DFT results

r2SCAN predicts that IrNiYb (Imma) has a site moments (Yb) of 0.34 μB, a site moments (Ni) of 0.05 μB and a site moments (Ir) of 0.05 μB.
r2SCAN+rVV10 predicts that CsRbSiTeSeS (C2/m) has an energy above hull of 4 meV/atom, a cohesive energy of 3.56 eV/atom, a density of 3.75 g/cm³ and a formation energy with spin-orbit coupling of -1.109 eV/atom.
r2SCAN with HSE06 band edges gives calcium-site lithium (Li$_{Ca}$) in AlCa$_{3}$N$_{3}$ (P2$_{1}$/c) (site 4e at 0.35 0.72 0.8) (remark: further charges may be stable) an emission width at 300 K (electron capture at charge 0) of 0.50 eV.
PBEsol gives GaPd$_{2}$Ba (R$\bar{3}$m) an energy of formation of -0.66 eV/atom.
r2SCAN gives La4Ir2F (Fd-3m) a net spin moment (with spin-orbit coupling) of 0.83 μB per formula unit.
r2SCAN+U+rVV10 predicts that Al$_{2}$MnBr$_{2}$Cl$_{6}$ (C2/m) has a bulk over shear modulus of 2.17, a longitudinal sound speed of 2.54 km/s, a transverse sound speed of 1.36 km/s, a mean sound speed of 1.51 km/s, a Debye temperature of 149 K and a minimum lattice thermal conductivity of 0.32 W/(m K).
r2SCAN predicts that RuCaSr$_{2}$O$_{6}$ (I4/m) has a density of 5.06 g/cm³.
PBEsol+SOC predicts that yttrium tritelluride (Cmcm) has a phonon energy below which half of the resistivity at 77 K lies of 12 meV.
r2SCAN+rVV10 predicts that cubic SnTe(111) on a trigonal MgAl$_{2}$C$_{2}$(0001) substrate has a work of separation of 0.45 J/m², a shortest distance across of 2.79 Å and an interface dipole of 0.32 eV.
r2SCAN+SOC gives HfSrF$_{6}$ (Fm$\bar{3}$m) a r2SCAN gap with the coupling of 8.04 eV.
HSE06 predicts that IrRuTiMg (F$\bar{4}$3m) (-1% biaxial strain in the (111) plane) has a volume of 14.2 Å³/atom.
r2SCAN shifted to the HSE06 gap predicts that CrSrBa$_{2}$N$_{4}$ (Pmmn) has a refractive index at 589 nm (along a) of 2.73, a refractive index at 589 nm (along b) of 2.83 and a refractive index at 589 nm (along c) of 2.68.
r2SCAN predicts that SrLaMgRuO6 (Pc) (at 600 K) has a frequency below which heat is carried (50%) of 53 cm-1 and a frequency below which heat is carried (90%) of 228 cm-1.
r2SCAN gives Ti$_{7}$Ca$_{2}$O$_{16}$ (R$\bar{3}$) an energy of formation of -3.34 eV/atom.
r2SCAN with HSE06 band edges predicts that interstitial S in HP2-SiS2 (P21/c) (in the growth that favours it most) has a formation energy with Fermi level at valence band top (charge +2) of 0.54 eV, a formation energy with Fermi level at valence band top (charge +1) of 0.41 eV, a formation energy with Fermi level at valence band top (charge 0) of 1.08 eV, a formation energy with Fermi level at valence band top (charge -1) of 5.15 eV and a formation energy with Fermi level at valence band top (charge -2) of 8.03 eV.
r2SCAN gives AGGS (P1) an elastic constant (C44) of 9.6 GPa, an elastic constant (C55) of 18.2 GPa, an elastic constant (C66) of 15.3 GPa, an elastic constant (C14) of -0.6 GPa, an elastic constant (C15) of 1.8 GPa and an elastic constant (C16) of -0.4 GPa.
r2SCAN+rVV10 predicts that PdY$_{5}$Sb$_{2}$ (Pnma) has a states at the Fermi level of 0.55 per eV per atom.
r2SCAN predicts that SnO (P212121) has an elastic constant (C44) of 20.9 GPa, an elastic constant (C55) of 8.7 GPa and an elastic constant (C66) of 27.9 GPa.
r2SCAN gives α-hafnium tungstate an energy of formation of -2.68 eV/atom.
r2SCAN, harmonic predicts that Be$_{3}$NiCo$_{4}$GeSi (R3m) has a lowest optical phonon at Γ (negative if imaginary) by r2SCAN of 135 cm⁻¹, a highest phonon at Γ without the LO shift by r2SCAN of 498 cm⁻¹, a lowest phonon among the waves that double the cell (negative if imaginary) by r2SCAN of 72 cm⁻¹, a most imaginary phonon (negative, or 0 if there is none) by r2SCAN of 0 cm⁻¹, a top of the phonon spectrum by r2SCAN of 498 cm⁻¹ and a mean phonon frequency by r2SCAN of 305 cm⁻¹.
r2SCAN gives AlCrY$_{2}$C (P4/mmm) an elastic constant (C11) of 202 GPa, an elastic constant (C12) of 18.6 GPa, an elastic constant (C13) of 46.0 GPa, an elastic constant (C33) of 219 GPa, an elastic constant (C44) of 71.4 GPa and an elastic constant (C66) of 39.8 GPa.
r2SCAN gives PdHfSb (P$\bar{6}$2m) an energy of formation of -0.58 eV/atom.
r2SCAN+rVV10 gives CdCa$_{4}$Te$_{5}$ (R$\bar{3}$m) an energy above hull of 43 meV/atom, a cohesive energy of 3.87 eV/atom, a density of 4.86 g/cm³ and a formation energy with spin-orbit coupling of -1.593 eV/atom.
DD-RSH-CAM gives a hydrogen interstitial (H$_{i}$) in trigonal LN a transition level above valence band (+1/0) of 4.92 eV, a transition level below conduction band (+1/0) of 1.29 eV, a transition level above valence band (0/-1) of 5.75 eV and a transition level below conduction band (0/-1) of 0.45 eV.